Simulation summary

When InGaAl3N5 in Imm2 is calculated with HSE06 hybrid DFT, the calculated minimum direct energy gap is 2.958 eV.